Simulation summary

PET-OMAD-S (machine-learned potential) gives NbWAl6 (space group P4/mmm) a cell volume (Z = 1) of 121.7 Å³.
PET-OMAD-S (machine-learned potential) predicts that AgLuSSe (space group R-3m) has a cell volume (hexagonal axes, 24 atoms) of 521.7 Å³ and a volume per atom of 21.74 Å³.
MEAM (force field) predicts that intermetallic Pd2Ni5 (space group C2/m) has a cell volume (Z = 2) of 170.6 Å³.
MACE-MPA-0 (machine-learned potential) predicts that lanthanum cobalt silicide (LaCoSi) (space group I41md) has a cell volume of 241.1 Å³ and a number of formula units Z of 4.
LDA predicts that Sc2MgN (space group P63/mmc) has a cell volume of 135.0 Å³ and a number of atoms in the cell of 8.
rev-vdW-DF2 gives ruthenium gallium phosphide (Ru2GaP) (space group P4/mmm) a cell volume of 52.15 Å³ and a number of atoms in the cell of 4.
r2SCAN gives Al2In5P5As2 (space group Imm2) a cell volume of 694.4 Å³, a number of atoms in the cell of 28 and a volume per atom of 24.80 Å³.
r2SCAN gives AlGaBe3Si6O18 (space group P-31c) a cell volume (Z = 2) of 685.6 Å³.
MACE-MPA-0 (machine-learned potential) gives intermetallic TiMoAl4 (space group F222) a cell volume of 378.3 Å³ and a number of atoms in the cell of 24.
PBEsol gives Mn3O4 (space group I41/amd) a cell volume of 300.7 Å³ and a number of atoms in the cell of 28.
PBEsol+SOC gives strontium palladium hydride (SrPdH6) (space group R-3m) a cell volume (hexagonal axes) of 236.8 Å³, a number of atoms in the cell of 24 and a volume per atom of 9.867 Å³.
MACE-MPA-0 (machine-learned potential) gives LaY2N3 (space group P-3m1) a cell volume of 96.17 Å³ and a number of atoms in the cell of 6.
PBEsol gives intermetallic MgNiIn (space group Pnma) a cell volume (Z = 4) of 221.2 Å³.
r2SCAN+rVV10 predicts that Al4SiC4 (space group P63mc) has a cell volume of 201.1 Å³ and a number of formula units Z of 2.
MEAM (force field) gives γ-TiAl (space group P4/mmm) a cell volume of 33.10 Å³ and a number of formula units Z of 1.
MACE-MPA-0 (machine-learned potential) predicts that rubidium cobalt selenide (Rb2CoSe2) (space group Ibam) (remark: not the ground state) has a cell volume (20 atoms) of 653.1 Å³ and a volume per atom of 32.65 Å³.